{"formula": "orthorhombic intermetallic Fe4Rh3Ir", "sg": "Pmmm", "xc": "r2SCAN meta-GGA", "formation energy [eV/atom]": -0.2}
{"formula": "orthorhombic intermetallic Ti3Ir4Zn", "sg": "Pmma", "xc": "r2SCAN meta-GGA", "plasma frequency [eV]": 3.56, "rms Fermi velocity [×10⁵ m/s]": 3.05, "resistivity times mean free path [×10⁻¹⁶ Ω m²]": 12.7, "lowest plasma frequency [eV]": 1.94, "highest plasma frequency [eV]": 4.16, "resistivity times mean free path along best axis [×10⁻¹⁶ Ω m²]": 9.54}
{"formula": "hexagonal Ca5P3O12", "sg": "P63/m", "xc": "r2SCAN meta-GGA", "interband ε2 (3 eV)": 1.1, "interband ε2 (5 eV)": 0.40}
{"formula": "TlP4N7", "sg": "Pmn21", "xc": "r2SCAN meta-GGA", "field gradient Vzz (Tl) [×10²¹ V/m²]": -5.07, "field gradient's asymmetry (Tl)": 0.16}